Formula, Space group, Theory, Result, experiment
C18H32N8O2, P-1, r2SCAN+rVV10 shifted to the HSE06 gap, refractive index at 589 nm (at 48° from b) 1.53; refractive index at 589 nm (at 37° from c) 1.78; refractive index at 589 nm (at 33° from a) 1.82, -
2H-WSe2, P63/mmc, DFT (LDA), calculated smallest direct gap 1.608 eV, "smallest direct gap 1.71 eV (2H, 77 K, A exciton transition energy, exciton binding not added)"
Ni5SbTe2, I4/mmm, r2SCAN+rVV10, field gradient Vzz (Sb) -2.92 ×10²¹ V/m²; field gradient's asymmetry (Sb) 0.00; quadrupole coupling size (Sb) 38.3 MHz; highest NQR line (Sb) 11.5 MHz; field gradient Vzz (Te) -5.78 ×10²¹ V/m²; field gradient's asymmetry (Te) 0.00, -
Pb2MgNpO8, Cmmm, hybrid DFT (HSE06), calculated least direct gap 3.02 eV, -